## Tl$_{2}$NiMnCl$_{6}$ in P4/mmm, No. 123
r²SCAN+U+rVV10 results
crystal density: 5.21 g/cc
energy relative to the most stable decomposition products: 21 meV atom⁻¹

## 10^18.7 cm⁻³ Ta-doped WS$_{2}$ from growth at 700 °C and anion share 0.1
HSE06 defect energies with mass action results
decimal logarithm of the hole number density per cubic centimetre: 17.49
solid solubility as log10(atoms/cm³): 20.43
dopant supersaturation: -0.812 eV

## Li$_{5}$AsSe$_{4}$Br$_{2}$ in Amm2, No. 38
HSE06 results
V/N: 22.7 Å^3/atom

## Li2NiZrO4 in I-4m2
r²SCAN results
V/N: 9.5 Å^3/atom

## KLiMoO$_{4}$ in Cc, No. 9
an optimally tuned hybrid with spin-orbit coupling results
theoretical bandgap energy: 7.79 eV

## HfNbB$_{4}$ in Pmmm, No. 47
PET-OMAD-S (machine-learned potential) results
transverse acoustic velocity v$_{T}$ in polycrystalline form: 4.663 km s⁻¹
θ$_{D}$^el: 725.1 K

## zinc-blende AlP in F$\bar{4}$3m, No. 216, +1% (001) biaxial strain
PBE results
theoretical bandgap energy: 1.49 eV
observed: unstrained AlP (F-43m): band gap 2.5 eV (0 K)

## antifluorite K$_{2}$Te, pressure: 1.5 GPa
HSE06@PBE results
theoretical smallest direct gap: 3.279 eV